DFT results

crystal; symmetry; method; result
Ni3Cu2Pt; C2/m, monoclinic; r²SCAN; "conventional cell volume 141.0 Å³; number of atoms in the cell 12"
Ga8Te3Se3S2; Pm, monoclinic; PET-MAD-S 1.6+D3(BJ) (machine-learned potential); "conventional cell volume 414.5 Å³; number of atoms in the cell 16; volume per atom 25.91 Å³"
WSeTe; P6_3mc, hexagonal; PBE+D3(BJ); conventional cell volume (6 atoms) 130.9 Å³
KYBeF6; P2_1/m, monoclinic; r²SCAN; "conventional cell volume 235.6 Å³; number of formula units Z 2; volume per atom 13.09 Å³"
K4V2O7; P1, triclinic; r²SCAN; "conventional cell volume (Z = 1) 226.1 Å³; volume per atom 17.39 Å³"
MnB2; P6/mmm; PBEsol; "conventional cell volume 22.26 Å³; number of atoms in the cell 3; volume per atom 7.421 Å³"
MnP-type PtSi; -; PET-OMat-S (machine-learned potential); conventional cell volume (8 atoms) 122.5 Å³
FeMo2S4; C2/c; r²SCAN; conventional cell volume (Z = 8) 921.8 Å³